Calculated properties

DFT-r2SCAN gives LaAg4Al8 in I4/mmm an E$_{hull}$ of 15 meV atom⁻¹, a cohesion energy of 3.59 eV per atom, a DOS(E$_{F}$) of 0.31 per eV per atom, a γ$_{band}$ of 9.5 mJ/(mol K²) and a calculated density of 5.63 g/cm^3.